DFT results

HAlTeO5 in C2/c, monoclinic by SCAN+rVV10 → cell volume (Z = 4) 361.5 Å³
Ca2NdTaO6 in Pc by r2SCAN meta-GGA → conventional cell volume (Z = 2) 268.4 Å³
CSi4 in C2, monoclinic by GFN1-xTB (tight binding) → volume of the unit cell 338.7 Å³, number of atoms in the cell 20, volume per atom 16.93 Å³
BNH5F in Cmc2_1, orthorhombic by SevenNet-l3i5+D3(BJ) (machine-learned potential) → cell volume V (Z = 4) 253.2 Å³
Ca2SbH in P4/nmm by r2SCAN meta-GGA → volume of the conventional unit cell (Z = 2) 183.4 Å³
LaYO2I2 in Imma, orthorhombic by SevenNet-l3i5+D3(BJ) (machine-learned potential) → unit-cell volume 598.0 Å³, number of formula units Z 4, volume per atom 24.92 Å³
GeBiSbTe4 in R3m, rhombohedral by rev-vdW-DF2 → volume of the unit cell (hexagonal axes) 668.6 Å³, number of atoms in the cell 21
IrV2NbO8 in C2/m, monoclinic by vdW-DF-C09 → cell volume 249.4 Å³, number of formula units Z 2
chromium disulfide (CrS2) in I-42d, tetragonal by DFT-LDA → cell volume (12 atoms) 236.1 Å³
Zr2Mo2CN in P2/m, monoclinic by HSE06 hybrid DFT → cell volume V 84.21 Å³, number of formula units Z 1
SrNbF7 in P2_1/m, monoclinic by r2SCAN meta-GGA → unit cell volume 235.4 Å³, number of atoms in the cell 18
Cs2SnBr2I4 in I4/mmm, tetragonal by DFT (PBE) → unit cell volume (18 atoms) 800.2 Å³
L12 LaPd3 in Pm-3m by r2SCAN meta-GGA → unit cell volume (4 atoms) 74.20 Å³
Sr2Rh3Sb4 in Fmmm, orthorhombic by r2SCAN meta-GGA → unit cell volume 867.6 Å³, number of atoms in the cell 36, volume per atom 24.10 Å³
Pb4SiGe3 in R3m by HSE06 hybrid DFT → unit-cell volume (hexagonal axes) 723.0 Å³, number of formula units Z 3
Pd2Te3 in R-3m by rVV10 → cell volume (hexagonal axes) 371.4 Å³, number of formula units Z 3, volume per atom 24.76 Å³
RbMnThSe3 in Cmcm, orthorhombic by r2SCAN+rVV10 → cell volume 702.2 Å³, number of atoms in the cell 24, volume per atom 29.26 Å³
iridium dioxide (IrO2) in P4_2/mnm, tetragonal by r2SCAN meta-GGA → unit cell volume (6 atoms) 64.56 Å³
NbRu2CoAl2 in Pmma, orthorhombic by MS-B86bl → conventional cell volume 164.4 Å³, number of formula units Z 2
HgZn3TeS3 in Cm by PET-OMAD-S (machine-learned potential) → cell volume 363.3 Å³, number of formula units Z 2
Ti3Ge2Si in P63/mmc by PET-MAD-S 1.6 (machine-learned potential) → unit cell volume (Z = 2) 205.3 Å³, volume per atom 17.11 Å³
Bi2Sb2S3Te3 in Cm, monoclinic by PBE+D3 → cell volume (20 atoms) 586.1 Å³, volume per atom 29.30 Å³
WTiRu6 in P-6m2, hexagonal by HSE06 hybrid DFT → cell volume V 110.5 Å³, number of formula units Z 1
Ge7Si in P3m1 by DFT (PBE) → unit-cell volume 186.6 Å³, number of atoms in the cell 8
double perovskite Sr2FeCoO6 in Fm-3m, cubic by PET-OMat-S (machine-learned potential) → conventional cell volume 467.3 Å³, number of formula units Z 4
ScMnInBi3 in P6_3mc, hexagonal by r2SCAN+rVV10 → unit cell volume (Z = 2) 325.9 Å³
MgZnSSe in P3m1, trigonal by MACE-MPA-0 (machine-learned potential) → unit cell volume 94.17 Å³, number of formula units Z 1, volume per atom 23.54 Å³
V2Ru in I4/mmm, tetragonal by r2SCAN meta-GGA → unit cell volume 79.14 Å³, number of atoms in the cell 6
IrNi3Cu2Al4 in P3m1, trigonal by PET-OMat-S (machine-learned potential) → cell volume 139.2 Å³, number of atoms in the cell 10
InNaO in P4/mmm, tetragonal by DFT (PBEsol) → conventional cell volume (Z = 1) 49.67 Å³, volume per atom 16.56 Å³
MnSTe in F-43m by LAK → cell volume 976.3 Å³, number of atoms in the cell 48
lanthanum borate (LaBO3) in R-3c, rhombohedral by r2SCAN meta-GGA → unit cell volume (hexagonal axes) 420.3 Å³, number of atoms in the cell 30